{"formula": "Pnma SrCO3(001) on Fdd2 Ba3P4(010)", "xc": "r2SCAN+rVV10", "separation work [J m-2]": 0.53, "closest atomic contact across the interface [Å]": 2.63, "interfacial dipole energy [eV]": -1.61}